At the r2SCAN level, Ba₂MgF₆ (space group P2₁/c, no. 14) shows a unit cell volume of 306.4 Å³ and a number of atoms in the cell of 18.

According to r2SCAN, SnGeO4 (space group Cmmm) has a volume of the unit cell of 128.6 Å³, a number of formula units Z of 2 and a volume per atom of 10.72 Å³.

According to r2SCAN, Ni9Zn2Ge (space group P4/mmm) has a unit cell volume of 132.4 Å³, a number of atoms in the cell of 12 and a volume per atom of 11.03 Å³.

At the LDA level, LiAg (space group R-3m, no. 166) shows a unit cell volume (hexagonal axes, Z = 3) of 85.80 Å³.

At the PET-OMat-S (machine-learned potential) level, Na₂Sb₂S₃Te (space group Cm, no. 8) shows a unit-cell volume (16 atoms) of 425.9 Å³.

According to GFN1-xTB (tight binding), BP (boron monophosphide) (space group P6₃/mmc, no. 194) (remark: doubtful: it relaxed to a cell whose proportions differ from the given one's by over 8%) has a unit cell volume (4 atoms) of 42.64 Å³ and a volume per atom of 10.66 Å³.

According to PBEsol, NbPt₂ (space group Immm, no. 71) has a unit cell volume (6 atoms) of 93.24 Å³.

According to vdW-DF-cx, Au₃Zn (space group P6₃/mmc, no. 194) has a volume of the unit cell (8 atoms) of 133.0 Å³ and a volume per atom of 16.62 Å³.